First-principles data

compound; space group; functional; C_V,m at 50 K [J/(mol K)]; C_V,m at 100 K [J/(mol K)]; C_V,m at 200 K [J/(mol K)]; C_V,m at 298 K [J/(mol K)]; C_V,m at 600 K [J/(mol K)]; C_V,m at 1000 K [J/(mol K)]; experiment
Y3BiO7; P-1; r²SCAN; 34; 95; 179; 220; 258; 268; -
ZrCuSiAs-type LaZnAsO; P4/nmm; r²SCAN; 28.8; 58.8; 82.8; 91.2; 97.2; 98.8; -
Al₂Ca₃P₄; C2/c; r²SCAN; 36.0; 104.4; 174.6; 198.9; 217.8; 222.3; -
calcium wolframate (CaWO4); I4₁/a; r²SCAN; 21.0; 52.8; 91.8; 112.2; 136.2; 144.6; heat capacity = 114.14 J/(mol K) (single crystal, 298 K)
inverse spinel nickel manganite (NiMn2O4); Imma; r2SCAN+U; 11.9; 44.1; 102.2; 133.0; 162.4; 170.1; -
BiLaS₃; P2₁/m; r2SCAN+rVV10; 40.5; 81.0; 110.0; 117.5; 123.0; 124.0; -
CoMg₂O₈Ta₂; C2/c; r2SCAN+U; 30; 90; 187; 242; 298; 315; -
La₆O₁₂Rh; R3̄; r²SCAN; 80; 194; 336; 399; 452; 466; -
α-osmium tetraphosphide (OsP4); -; r²SCAN; 10.5; 37.0; 80.0; 100.0; 117.5; 122.0; -
Heusler Ni₂ScSn; -; r²SCAN; 31.6; 66.8; 89.2; 94.8; 98.4; 99.2; -
Ti6O; P-31m; r²SCAN; 20.3; 74.9; 132.3; 152.6; 168.7; 172.2; -
MgSbF6; R-3; r²SCAN; 40.8; 92.0; 148.8; 172.0; 192.0; 196.8; -
Ba₂FO₃Sc; I4mm; r²SCAN; 38.5; 84.0; 131.6; 151.2; 168.0; 172.2; -
Ba3P14; P21/c; r²SCAN; 119; 206; 321; 369; 408; 418; -
TaS4; C2/c; r2SCAN+rVV10; 24.0; 55.0; 93.0; 108.0; 120.0; 123.0; -
litidionite (CuKNaO₁₀Si₄); -; r²SCAN; 53; 126; 224; 284; 369; 401; -
CaLa₂O₆Ti; P2₁/c; r²SCAN; 36; 90; 167; 203; 236; 244; -
CoNd₂O₁₄S₂Te₂; P1̄; r2SCAN+U; 82; 183; 302; 372; 466; 500; -
MgHfN2; Pnma; r²SCAN; 9.2; 26.0; 56.4; 74.0; 91.6; 96.8; -
cryolite-type sodium yttrium chloride (Na3YCl6); -; r2SCAN+rVV10; 93; 172; 224; 237; 246; 248; -
BaLi₂S₄Si; I4̄2m; r²SCAN; 39.2; 92.8; 151.2; 173.6; 192.0; 196.8; -
O₆RhTeY; P3̄1c; r²SCAN; 19.8; 60.3; 125.1; 164.7; 206.1; 217.8; -
Ag₂Se₄SiZn; I4̄; r²SCAN; 80.8; 135.2; 174.4; 187.2; 196.0; 198.4; -
HgO₇S₂; P2₁/c; r²SCAN; 50; 85; 131; 163; 213; 234; -